First-principles data

* NbSiC<sub>2</sub> in P6<sub>3</sub>mc: PBEsol cell volume V (8 atoms) 97.41 Å³
* lithium copper arsenide Li<sub>2</sub>CuAs in P6<sub>3</sub>/mmc: r²SCAN+rVV10 conventional cell volume 117.0 Å³, number of atoms in the cell 8, volume per atom 14.62 Å³
* molybdenum zinc gallium nitride Mo<sub>6</sub>Zn<sub>3</sub>GaN<sub>2</sub> in R32: r2SCAN unit-cell volume (hexagonal axes, Z = 6) 935.3 Å³
* TlGeI2Br in Pc: r²SCAN+rVV10 cell volume 372.5 Å³, number of atoms in the cell 10
* Tc<sub>2</sub>PrSrO<sub>5</sub>N in C2: r2SCAN cell volume V 247.8 Å³, number of formula units Z 2, volume per atom 12.39 Å³
* Co-Ga-Sn compound Co<sub>2</sub>GaSn<sub>3</sub> in Fmm2: r2SCAN unit cell volume 408.7 Å³, number of atoms in the cell 24, volume per atom 17.03 Å³
* CoCu2 in C2/m: PBEsol volume of the conventional unit cell 132.6 Å³, number of formula units Z 4
* Zn<sub>2</sub>Cd<sub>4</sub>SeS<sub>5</sub> in P3m1: LDA cell volume (Z = 1) 274.1 Å³
* calcium platinum iridium oxide Ca<sub>2</sub>PtIrO<sub>6</sub> in P2<sub>1</sub>/c: r2SCAN unit cell volume (Z = 2) 230.2 Å³
* LaSi<sub>2</sub>TaO<sub>8</sub> in I-4: r²SCAN+rVV10 conventional cell volume (Z = 2) 253.4 Å³
* rubidium thallium tantalum selenide RbTl<sub>2</sub>TaSe<sub>4</sub> in I-42m: r2SCAN unit cell volume 530.2 Å³, number of formula units Z 2
* LaIrCuZn in R3m: MACE-MPA-0 (machine-learned potential) unit cell volume (hexagonal axes) 242.8 Å³, number of formula units Z 3
* Mg-Sc-Pd compound Mg<sub>2</sub>ScPd in F-43m: HSE06 unit-cell volume 303.0 Å³, number of formula units Z 4, volume per atom 18.93 Å³
* LiNaKAsS<sub>4</sub> in I-4: r²SCANh cell volume 381.1 Å³, number of atoms in the cell 16, volume per atom 23.82 Å³
* brucite H2MgO2 in P-3m1: rVV10 cell volume V 40.92 Å³, number of formula units Z 1
* MoZrS4 in Cmmm: PBE cell volume (Z = 2) 252.8 Å³, volume per atom 21.07 Å³
* A15 V<sub>3</sub>As in Pm-3n: PBE volume of the conventional unit cell (Z = 2) 106.0 Å³, volume per atom 13.25 Å³
* Pt-Cu compound PtCu<sub>6</sub> in R-3: r2SCAN unit cell volume (hexagonal axes) 253.3 Å³, number of formula units Z 3, volume per atom 12.06 Å³
* Zn3Bi2S2Cl8 in C2/m: LDA volume of the conventional unit cell 653.4 Å³, number of formula units Z 2
* Ni8Zr5Ti3 in I4/mmm: SevenNet-l3i5 (machine-learned potential) conventional cell volume (32 atoms) 499.8 Å³
* ZrTiN2O in C2/m: r²SCANh volume of the conventional unit cell (Z = 4) 242.0 Å³, volume per atom 12.10 Å³
* lead lanthanum bromide PbLa<sub>2</sub>Br<sub>2</sub> in P-3m1: r²SCAN+rVV10 unit-cell volume (Z = 1) 175.8 Å³
* C49 titanium disilicide in Cmcm: PET-OMat-S (machine-learned potential) conventional cell volume 172.7 Å³, number of formula units Z 4, volume per atom 14.39 Å³
* PbO2 in Pbca: r2SCAN unit-cell volume 352.8 Å³, number of formula units Z 8
* hafnium germanide Hf<sub>2</sub>Ge in I4/mcm: SevenNet-0 (machine-learned potential) unit cell volume 233.4 Å³, number of atoms in the cell 12
* Nd-Pr-Ni-Zn compound NdPr<sub>4</sub>Ni<sub>2</sub>Zn<sub>3</sub> in P4/mmm: PBE cell volume V 239.9 Å³, number of formula units Z 1
* Si4Ge3Sn in R3m: PBE cell volume V (hexagonal axes) 560.9 Å³, number of formula units Z 3, volume per atom 23.37 Å³
* lanthanum cobalt copper carbide LaCo<sub>3</sub>CuC in P6/mmm: PBEsol unit cell volume (Z = 2) 147.4 Å³
* TaW3 in Pm-3n: PET-OMAD-S (machine-learned potential) cell volume (8 atoms) 131.6 Å³
* Al<sub>4</sub>CdAs<sub>4</sub>Se in R3m: r2SCAN conventional cell volume (hexagonal axes) 715.4 Å³, number of atoms in the cell 30
* BiBaO<sub>2</sub>Br in P4/nmm: r²SCAN+rVV10 volume of the unit cell (Z = 2) 212.9 Å³
* B33 PtHf in Cmcm: r²SCAN+D4 cell volume 148.4 Å³, number of formula units Z 4